Li4Sr2CaSi2N6 (space group C2/m); HSEsol; unit cell volume 348.0 Å³; number of atoms in the cell 30
Cd2C (space group Fm-3m); AM05; conventional cell volume (12 atoms) 194.4 Å³
AlB7N8 (space group Amm2); GFN1-xTB (tight binding) (remark: doubtful: it relaxed to a cell whose proportions differ from the given one's by over 8%); unit cell volume 341.8 Å³; number of formula units Z 2
Ga2AsSb (space group P3m1); r²SCAN; unit cell volume 103.1 Å³; number of formula units Z 1
Sr4Pt3AuAs4 (space group P6_3/mmc); GGA-PBE; unit cell volume 589.3 Å³; number of atoms in the cell 24
L10 NiPt (space group P4/mmm); GGA-PBEsol; volume of the conventional unit cell (Z = 1) 25.66 Å³
Y3CuIn2Al3 (space group P-62m); r²SCAN; volume of the unit cell 195.6 Å³; number of formula units Z 1
MgSn5O6 (space group Cm); CHGNet 0.3.0 (machine-learned potential); unit-cell volume 474.7 Å³; number of formula units Z 2
La5Ni2Ga3 (space group Cmcm); r²SCAN; volume of the unit cell (40 atoms) 996.0 Å³; volume per atom 24.90 Å³
Cs2GeF2BrCl3 (space group Fmm2); r²SCAN; conventional cell volume 1053 Å³; number of atoms in the cell 36
Sc2GaSi (space group P2_1/m); r²SCAN; unit cell volume (Z = 2) 152.2 Å³; volume per atom 19.02 Å³
K2La2Sn3O10 (space group I4/mmm); CHGNet 0.3.0 (machine-learned potential); cell volume (34 atoms) 516.1 Å³
Hf3Sb (space group Pm-3m); rSCAN; volume of the conventional unit cell (4 atoms) 84.98 Å³
Y27Ge53 (space group C2); r²SCAN; cell volume (Z = 2) 3506 Å³; volume per atom 21.91 Å³
ZrVGe (space group I4/mmm); r²SCAN; volume of the unit cell (Z = 4) 205.6 Å³
AgGaS2 (silver gallium sulfide) (space group P3m1); MACE-MPA-0 (machine-learned potential); volume of the unit cell 78.17 Å³; number of atoms in the cell 4; volume per atom 19.54 Å³